r2SCAN shifted to the HSE06 gap predicts that HgCuSrF₆ (C2) has a refractive index at 589 nm (at 51° from a) of 1.52, a refractive index at 589 nm (along b) of 1.56 and a refractive index at 589 nm (at 26° from c) of 1.58.